DFT results

r²SCAN predicts that tetratitanium heptoxide (C2/m) has a cell volume of 240.0 Å³ and a number of atoms in the cell of 22.